Calculated properties

Calculations on FeO (P21/m) (start: HSE06) with G0W0 from HSE06 yield a G₀W₀(HSE06) fundamental gap of 1.61 eV, a minimum spin-conserving direct band gap (HSE06+G0W0) of 1.79 eV, a splitting between majority- and minority-spin conduction band edges in HSE06-based G0W0 of 0.00 eV and a splitting between majority- and minority-spin valence band edges in HSE06-based G0W0 of 0.00 eV.
Calculations on Sn2IrMg2 (#141) with r2SCAN, from the optical spectrum yield a ħω_p (Drude) of 3.96 eV.